Calculated properties

Crystal, Space group, Functional, ΔEf [eV per atom]
LiLu5S8, P-1, r²SCAN, -2.23
MoP6, P2/m, PBE, -0.05